At the r2SCAN+rVV10 level, L10 FeCo (space group P4/mmm) shows a unit-cell volume of 22.62 Å³ and a number of formula units Z of 1. According to PET-MAD-S 1.6 (machine-learned potential), Ra2Ba3SrSe6 (space group Cm, #8) has a unit-cell volume of 879.5 Å³ and a number of formula units Z of 2. At the r2SCAN+U+rVV10 level, FeTiO3 (space group P-1) shows a unit-cell volume (Z = 2) of 105.3 Å³. According to PET-OMAD-S (machine-learned potential), ordered Ti0.75Hf0.25Si (space group Pmmm, #47) has a unit-cell volume (8 atoms) of 119.5 Å³. According to PET-OMAD-S (machine-learned potential), Al2ZnSnN4 (space group Pm, #6) has a unit-cell volume (Z = 1) of 95.32 Å³. At the r2SCAN level, K7LaRhTa7O24 (space group R3m, #160) shows a unit-cell volume (hexagonal axes, Z = 3) of 1526 Å³ and a volume per atom of 12.72 Å³. According to r2SCAN, BaLaO6I (space group P312, #149) has a unit-cell volume of 159.9 Å³ and a number of atoms in the cell of 9. At the PET-OMat-S (machine-learned potential) level, LaYCu2 (space group Fm-3m) shows a unit-cell volume of 363.9 Å³, a number of atoms in the cell of 16 and a volume per atom of 22.74 Å³. At the r2SCAN level, Li4Se3S (space group P3m1) shows a unit-cell volume of 149.7 Å³ and a number of atoms in the cell of 8. At the r2SCAN level, HgPb3S2Se2 (space group Pmm2, #25) shows a unit-cell volume (Z = 1) of 221.6 Å³. At the PBE level, GeTa4Te4 (space group Ibam) shows a unit-cell volume (36 atoms) of 1093 Å³. According to HSE06, MgH2 (space group P-31m, #162) has a unit-cell volume of 90.18 Å³ and a number of formula units Z of 3.